Simulation summary

| Crystal | Symmetry | Theory | N(E) within ~0.2 eV of E$_{F}$ [states/eV per atom] |
|---|---|---|---|
| CGe7 | P3m1 | GFN1-xTB (tight binding) | 0.165 |